First-principles data

compound	symmetry	system	theory	remark	result
TiTaNbMo3	Cmm2	-	GGA-PBEsol	-	volume 16.0 Å³/atom
La3ZnAlS7	P6_3	Mg substitutional on Al	r2SCAN with HSE06 band edges	-	emission width at 300 K (electron capture at charge 0) 0.41 eV
Li3Mn2HfSe6	C2/m	-	HSE	-	theoretical gap of one spin 2.12 eV
LaZnInSe3	Cmcm	-	r2SCAN+rVV10 shifted to the HSE06 gap	-	refractive index at 589 nm (along a) 3.14; refractive index at 589 nm (along b) 3.19; refractive index at 589 nm (along c) 2.94
Zr2CuSi	P21/m	-	r²SCAN	-	shear modulus 71.8 GPa; Young's modulus 184 GPa; Poisson ratio 0.28; density 6.36 g/cm³; hydrostatic bulk modulus 138 GPa; universal anisotropy index 0.96
La2MgMnO6	R-3	-	r2SCAN+U	-	vibrational free energy (50 K) 64 meV/atom; vibrational free energy (100 K) 62 meV/atom; vibrational free energy (200 K) 52 meV/atom; vibrational free energy (298 K) 35 meV/atom; vibrational free energy (600 K) -53 meV/atom; vibrational free energy (1000 K) -227 meV/atom
Bi2GaTiVO9	Cm	-	r2SCAN+rVV10	-	density 7.08 g/cm³; energy above competing phases 116 meV/atom; cohesive energy 5.30 eV/atom
Si2Se3S	Cm	-	r2SCAN and r2SCAN+rVV10	signs depend on the cell's orientation	ions' part of the Pockels coefficient (r11) 0.01 pm/V; ions' part of the Pockels coefficient (r51) -0.12 pm/V; ions' part of the Pockels coefficient (r53) -0.08 pm/V; ions' part of the Pockels coefficient (r13) -0.06 pm/V; ions' part of the Pockels coefficient (r62) 0.03 pm/V; ions' part of the Pockels coefficient (r42) -0.04 pm/V